crystal; space group; system; method; result
Ba6Y2W3O18; R-3m; (01-12) surface plane, top layer Y, then BaO; r²SCAN; "surface LUMO depth below the bulk conduction band minimum 1.08 eV; scalar surface stress ½ Tr f (positive if tensile) 0.4 N/m"
BiMgO3; P21/c; (001) surface, ending in MgO over MgO and, on the other side, ending in O over O and 2 Bi; r²SCAN; "surface LUMO depth below the bulk conduction band minimum 1.15 eV; mean surface stress (fxx + fyy)/2 (tension positive) 1.7 N/m"
Na2CN2; C2/m; (010) surface, ending in Na2CN2 over Na2CN2; r²SCAN; "surface LUMO depth below the bulk conduction band minimum 0.24 eV; scalar surface stress ½ Tr f (positive if tensile) 0.7 N/m"